formula	space group	method	result
CaSiBr	P-3m1, No. 164	DFT (PBE)	unit cell volume 171.2 Å³; number of atoms in the cell 6
RbSbF4	C2	SevenNet-0 (machine-learned potential)	unit cell volume (Z = 2) 251.9 Å³